Simulation summary

With HSE, we obtain for C<sub>As</sub> in Ca<sub>8</sub>AsP<sub>3</sub>I<sub>4</sub> (R-3m, no. 166) a transition level above valence band (+1/0) of 0.41 eV, a transition level below conduction band (+1/0) of 1.85 eV, a transition level above valence band (0/-1) of 1.11 eV and a transition level below conduction band (0/-1) of 1.16 eV.

Calculations on Ca<sub>La</sub> in amorphous La–Si–O (18.2 at.% La, 18.2 at.% Si and 63.6 at.% O) (average over sites) with r²SCAN (remark: the same calculation in HSE06 failed its lab check; a learned potential made the glass) yield a transition level above valence band (0/-1) of 0.49 eV.

Calculations on Vac<sub>Sr</sub> in AlYSr<sub>2</sub>Te<sub>5</sub> (Cmc2<sub>1</sub>, no. 36) (site at 0 0.12 0, multiplicity 4, Wyckoff letter a) with r2SCAN+rVV10 with HSE06 band edges (remark: further charges may be stable) yield a transition level above valence band (+2/0) of 0.18 eV, a transition level below conduction band (+2/0) of 1.59 eV, a transition level above valence band (-1/-2) of 0.62 eV and a transition level below conduction band (-1/-2) of 1.14 eV.

With HSE, we obtain for H<sub>i</sub> in Ga<sub>3</sub>LaCaS<sub>7</sub> (P2<sub>1</sub>, no. 4) a transition level above valence band (+1/-1) of 2.06 eV and a transition level below conduction band (+1/-1) of 1.27 eV.

With HSE, we obtain for O on Cl's site in Ca2VO4Cl (Pbcm) a transition level above valence band (+1/0) of 1.61 eV, a transition level below conduction band (+1/0) of 3.32 eV, a transition level above valence band (0/-1) of 2.71 eV and a transition level below conduction band (0/-1) of 2.22 eV.

With DD-RSH-CAM, we obtain for Li<sub>Ca</sub> in spurrite Ca<sub>5</sub>Si<sub>2</sub>O<sub>11</sub>C (at (0.33, 0.01, 0.13) on a 4e lattice site) (remark: further charges may be stable) a transition level above valence band (0/-1) of 1.97 eV and a transition level below conduction band (0/-1) of 6.58 eV.

With HSE, we obtain for H<sub>i</sub> in MoTeO<sub>6</sub> (R-3, no. 148) a transition level above valence band (+1/-1) of 2.67 eV and a transition level below conduction band (+1/-1) of 0.21 eV.

Calculations on N<sub>O</sub> in AlInO<sub>3</sub> (P6<sub>3</sub>/mmc, no. 194) (Wyckoff 4f, x = 1/3, y = 2/3, z = 0.09) with HSE yield a transition level above valence band (+2/0) of 1.09 eV, a transition level below conduction band (+2/0) of 2.96 eV, a transition level above valence band (0/-1) of 1.74 eV and a transition level below conduction band (0/-1) of 2.31 eV.